First-principles data

Q: What does r2SCAN meta-GGA give for HfIrGe in P$\bar{6}$2m?
A: The electrons per atom (filled shells, Hf 5d) is 3.1, the band centre from the Fermi level (filled shells, Hf 5d) is -3.21 eV, the electrons per atom (filled shells, Ir 5d) is 8.0, the band centre from the Fermi level (filled shells, Ir 5d) is -3.64 eV, the electrons per atom (filled shells, Ge 4s) is 1.3 and the band centre from the Fermi level (filled shells, Ge 4s) is -10.37 eV.